DFT results

We ran rSCAN on NaBrCl2 (space group P63/mmc, hexagonal) and found that its cell volume is 236.7 Å³, its number of formula units Z is 2 and its volume per atom is 29.59 Å³.

We ran GFN1-xTB (tight binding) on InP and found that its cell volume (8 atoms) is 213.4 Å³.

We ran r2SCAN on R-Nb2O5 (space group C2/m) and found that its cell volume is 196.3 Å³ and its number of formula units Z is 2.

We ran HSE06 on Ba3O2Se (space group P-3m1, trigonal) and found that its cell volume (6 atoms) is 152.5 Å³ and its volume per atom is 25.42 Å³.

We ran r²SCAN+rVV10 on SrC2 (space group P42/mnm) and found that its cell volume (6 atoms) is 122.2 Å³.

When WNbS2Se2 (space group Cm, monoclinic) is calculated with PBE+D3(BJ), the cell volume (12 atoms) is 228.0 Å³.

When NbGaF3 (space group Pm-3m) is calculated with HSE06, the cell volume is 76.33 Å³ and the number of formula units Z is 1.

We ran r2SCAN on Nb2TaN5 (space group Cmc21, orthorhombic) and found that its cell volume is 410.9 Å³, its number of atoms in the cell is 32 and its volume per atom is 12.84 Å³.

We ran HSE06 on SnAu2Mn2Mg (space group Imm2, orthorhombic) (remark: not the ground state; doubtful: it relaxed to a cell whose proportions differ from the given one's by over 8%) and found that its cell volume is 240.9 Å³, its number of formula units Z is 2 and its volume per atom is 20.07 Å³.

When SrGa2Ge2 (space group P-3m1) is calculated with WC, the cell volume is 115.4 Å³ and the number of formula units Z is 1.

When Ag6GeSO8 (space group I41/amd, tetragonal) is calculated with SCAN+rVV10, the cell volume is 869.5 Å³ and the number of atoms in the cell is 64.

We ran r2SCAN on CoNaKN (space group Pmmm, orthorhombic) and found that its cell volume is 96.56 Å³ and its number of atoms in the cell is 4.